With r2SCAN, we obtain for Ca13Zr6O18 (R-3, rhombohedral) a cell volume (hexagonal axes) of 1494 Å³ and a number of formula units Z of 3. Calculations on YCu3AlTc3O12 (R-3) with r²SCAN+U yield a cell volume (hexagonal axes, Z = 3) of 615.0 Å³. With r²SCAN+U, we obtain for KFeGeO4 (Cc, monoclinic) a cell volume (28 atoms) of 450.8 Å³. With PBEsol, we obtain for MnVAsSb (P3m1, trigonal) a cell volume of 68.11 Å³, a number of formula units Z of 1 and a volume per atom of 17.03 Å³. Calculations on BaSnBiTaO6 (Cm, monoclinic) with r²SCAN+rVV10 yield a cell volume of 318.1 Å³ and a number of atoms in the cell of 20. Calculations on U2VN4 (I4/mmm) with r2SCAN yield a cell volume of 172.8 Å³, a number of atoms in the cell of 14 and a volume per atom of 12.34 Å³. Calculations on InAl3As4 (R3m) with rSCAN yield a cell volume (hexagonal axes, 24 atoms) of 580.2 Å³. Calculations on KYO2 (P63/mmc) with PBE0 yield a cell volume (Z = 2) of 128.1 Å³. With GAM, we obtain for Cs4HgP2 (R-3m) a cell volume (hexagonal axes) of 1015 Å³ and a number of formula units Z of 3. Calculations on TiPtZn (P63/mmc, hexagonal) with r2SCAN yield a cell volume (Z = 2) of 88.86 Å³. With PET-OMAD-S (machine-learned potential), we obtain for TlPbI3 (Pm-3m) a cell volume (Z = 1) of 235.1 Å³. With PBEsol, we obtain for hexagonal Gd2O3 (P-3m1) a cell volume (5 atoms) of 69.25 Å³. Calculations on Ca2AlTaO6 (Fm-3m, cubic) with PBEsol yield a cell volume (40 atoms) of 450.3 Å³. With PBEsol, we obtain for InGa2 (I41/amd) a cell volume (12 atoms) of 248.8 Å³ and a volume per atom of 20.73 Å³. With r2SCAN, we obtain for Al3W4N8 (P63/mmc) a cell volume (Z = 2) of 287.4 Å³. With HSE06, we obtain for SrAgCuGe2 (I-4m2, tetragonal) a cell volume of 203.0 Å³, a number of atoms in the cell of 10 and a volume per atom of 20.30 Å³. Calculations on TcAgF6 (R-3, rhombohedral) with r2SCAN yield a cell volume (hexagonal axes) of 346.6 Å³ and a number of atoms in the cell of 24. With r2SCAN, we obtain for Nb5GaSn3 (P63/mcm, hexagonal) a cell volume of 335.5 Å³ and a number of formula units Z of 2. With HSE06, we obtain for Li10BaLa4Al4SiO20 (Cm, monoclinic) a cell volume (80 atoms) of 912.8 Å³. Calculations on Ga4Al3Sb2As5 (R3m, rhombohedral) with PET-OMAD-S (machine-learned potential) yield a cell volume (hexagonal axes) of 1027 Å³ and a number of formula units Z of 3. Calculations on TiNb3Ru (R3m, rhombohedral) with HSE06 yield a cell volume (hexagonal axes, Z = 3) of 246.7 Å³. With HSE06, we obtain for SnGe8C3 (Pmm2, orthorhombic) a cell volume of 216.6 Å³, a number of formula units Z of 1 and a volume per atom of 18.05 Å³. With r2SCAN, we obtain for CeCuGe (P63/mmc) a cell volume (Z = 2) of 127.0 Å³. Calculations on patronite VS4 (C2/c, monoclinic) with LDA yield a cell volume (Z = 8) of 754.7 Å³.